First-principles data

Formula & Case & Method & Remark & Result \\
\hline
Cd on In2AsP(110) & - & r2SCAN with HSE06 band edges & this method failed a lab check: a barrier's change between two contacts on one III–V crystal; this method failed a lab check: a barrier's change between two nitrides or other such compounds on Si or Ge & electron barrier height 0.103 eV; hole barrier height 0.648 eV \\
NiAl (110) on a LaScO3 (100) (orthorhombic perovskite structure) substrate & - & r2SCAN+rVV10 with HSE06 band edges & - & electron barrier height 2.28 eV \\
La2SiO5 (10-1) contacted by YP (100) & - & r2SCAN+rVV10 with HSE06 band edges & this method failed a lab check: a barrier's change between two metals on one substrate & electron barrier height 2.59 eV; hole barrier height 3.65 eV \\
CuPN2 (101) contacted by VN (100) & - & r2SCAN+rVV10 with HSE06 band edges & this method failed a lab check: a barrier's change between two metals on one substrate & electron barrier height 2.12 eV; hole barrier height 1.17 eV \\
CdBr2 (0001) [4H polytype] contacted by MnIr (110) & - & r2SCAN+rVV10 with HSE06 band edges & this method failed a lab check: a barrier's change between two metals on one substrate & electron barrier height 0.183 eV; hole barrier height 3.70 eV \\
Pm-3m TaIr3(111) on P-3m1 CaCd2Sb2(0001) & - & r2SCAN+rVV10 with HSE06 band edges & this method failed a lab check: a barrier's change between two metals on one substrate & electron barrier height -0.0566 eV; hole barrier height 0.636 eV \\
Pnma NiSi(111) on C2/m Ga4GeO8(001) & - & r2SCAN+rVV10 with HSE06 band edges & this method failed a lab check: a barrier's change between two metals on one substrate & electron barrier height 0.782 eV; hole barrier height 3.47 eV \\
P63/mmc Hf2S(0001) on Pnma Sr3SiO(010) & - & r2SCAN+rVV10 with HSE06 band edges & this method failed a lab check: a barrier's change between two metals on one substrate & electron barrier height 0.80 eV; hole barrier height -0.12 eV \\
Bi_Si at the CoSi2/Si(001) interface with 0.5 ML Co & 1.69×10¹⁴/cm² & r²SCAN & an idealized interface; this method failed its lab check & electron Schottky barrier height 0.57 eV; valence-band Schottky barrier 0.21 eV \\
TiO2 (112) (I4_1/amd) contacted by Zr5Al3C (10-10) & - & r2SCAN+rVV10 with HSE06 band edges & this method failed a lab check: a barrier's change between two metals on one substrate & electron barrier height 0.18 eV; hole barrier height 3.41 eV \\
NiSi2 deposited on Si (001), with interfacial Sb & - & r2SCAN with HSE06 band edges & this method failed its lab check & electron barrier height -0.08 eV; hole barrier height 1.20 eV \\
Sn (100) on a SrF2 (111) (fluorite structure) substrate & - & r2SCAN+rVV10 with HSE06 band edges & - & electron barrier height 3.62 eV \\
CaCd2Sb2 (0001) contacted by rock-salt NbN (100) & - & r2SCAN+rVV10 with HSE06 band edges & this method failed a lab check: a barrier's change between two metals on one substrate & electron barrier height 0.19 eV; hole barrier height 0.39 eV \\
W on InAlAs2(110) & - & r2SCAN with HSE06 band edges & this method failed a lab check: a barrier's change between two contacts on one III–V crystal; this method failed a lab check: a barrier's change between two nitrides or other such compounds on Si or Ge & electron barrier height 0.396 eV; hole barrier height 0.964 eV \\
Co (0001) on a Zr-terminated SrZrO3 (101) (orthorhombic perovskite structure) substrate & - & r2SCAN+rVV10 with HSE06 band edges & - & electron barrier height 2.19 eV \\
PdCu on Si(111) & - & r2SCAN with HSE06 band edges & this method failed its lab check & electron barrier height 0.56 eV; hole barrier height 0.56 eV \\
HfS3 (001) contacted by TiN (100) & - & r2SCAN+rVV10 with HSE06 band edges & this method failed a lab check: a barrier's change between two metals on one substrate & electron barrier height 0.660 eV; hole barrier height 1.28 eV \\
TiNi deposited on ZnTe (110) & - & r2SCAN with HSE06 band edges & this method failed its lab check & electron barrier height 0.77 eV; hole barrier height 1.19 eV \\
MoSi2 deposited on Si (001), with interfacial N & - & r2SCAN with HSE06 band edges & this method failed its lab check & electron barrier height 0.63 eV; hole barrier height 0.49 eV \\
BaSrTi2O6 (100) [perovskite (110)] contacted by HfRu (110) & - & r2SCAN+rVV10 with HSE06 band edges & this method failed a lab check: a barrier's change between two metals on one substrate & electron barrier height 0.104 eV; hole barrier height 3.20 eV \\
TiO2 (112) (I4_1/amd) contacted by HfMo2 (100) & - & r2SCAN+rVV10 with HSE06 band edges & this method failed a lab check: a barrier's change between two metals on one substrate & electron barrier height 0.143 eV; hole barrier height 3.45 eV \\
Pb (111) on a Sn-terminated SrSnO3 (010) (orthorhombic perovskite structure) substrate & - & r2SCAN+rVV10 with HSE06 band edges & - & electron barrier height 0.86 eV \\
P-62m Pt2Ge(10-10) on Fm-3m ZrO2(110) & - & r2SCAN+rVV10 with HSE06 band edges & this method failed a lab check: a barrier's change between two metals on one substrate & electron barrier height 2.44 eV; hole barrier height 2.55 eV \\
PtS (100) contacted by CrSb (10-11) & - & r2SCAN+rVV10 with HSE06 band edges & this method failed a lab check: a barrier's change between two metals on one substrate & electron barrier height 0.944 eV; hole barrier height 0.623 eV \\